DFT-r2SCAN gives Pb3CdSe2Te2 (R-3m) a unit cell volume (hexagonal axes) of 725.9 Å³, a number of formula units Z of 3 and a volume per atom of 30.25 Å³. r2SCAN+U gives Tl3CrO4 (P21, no. 4) a unit cell volume of 337.6 Å³ and a number of formula units Z of 2.